trigonal PbSi4C4Sn in P3m1 was studied in GGA-PBE, where its volume of the conventional unit cell (10 atoms) equals 151.2 Å³. triclinic CoPtGa2O6 in P-1 was studied in r2SCAN+U, where its volume of the conventional unit cell equals 222.4 Å³ and its number of atoms in the cell equals 20. Within r²SCAN, monoclinic LiCaLaWO6 in P21 is found to have a volume of the conventional unit cell of 276.6 Å³ and a number of formula units Z of 2. Within HSE, cubic Cs2SrZnBr6 in Fm-3m is found to have a volume of the conventional unit cell of 1435 Å³ and a number of formula units Z of 4.